orthorhombic ordered PbSe0.25Te0.25S0.5 [Cmmm] by TASK (remark: doubtful) → hole mass (harmonic mean over directions) 0.143 m_e
ZrMo2S8 [P-3m1] by rev-vdW-DF2 → hole mass (harmonic mean over directions) 0.668 m_e
monoclinic Sr2As2O2Te2Se [C2/m] by r2SCAN+D3(BJ) → hole mass (harmonic mean over directions) 0.258 m_e
trigonal HfTi2C3 [P3m1] by HSE06 (remark: doubtful) → hole mass (harmonic mean over directions) 0.806 m_e
Sr2GeS3 [C2/c] by r2SCAN → hole mass (harmonic mean over directions) 1.293 m_e
BAl3P3As [P3m1] by r2SCAN → hole mass (harmonic mean over directions) 0.351 m_e
hexagonal SiHF3 [P6_3], under 8 GPa pressure by HSE06+D3 (remark: doubtful) → hole mass (harmonic mean over directions) 6.179 m_e
trigonal NaTlS [P3m1] by r2SCAN → hole mass (harmonic mean over directions) 0.814 m_e
monoclinic ordered PtGeTe0.5S0.5 [P2_1] by PBEsol (remark: doubtful: the gap is so narrow that the bands may be inverted) → hole mass (harmonic mean over directions) 0.207 m_e
orthorhombic ordered Pb4MgTe0.5S2.5Se2 [Amm2] by r2SCAN → hole mass (harmonic mean over directions) 0.250 m_e
monoclinic MgSiO3 [P2_1/c], ε_biax = +1% in the (100) plane by optB86b-vdW → hole mass (harmonic mean over directions) 5.985 m_e
orthorhombic C2Cl4N3P [Cmcm], uniaxially strained by -3% along [001], zero transverse strain by r2SCAN+D3(BJ) → hole mass (harmonic mean over directions) 1.842 m_e, energy relative to the unstrained cell 2.068 meV/atom, uniaxial stress, positive in tension -1.291 GPa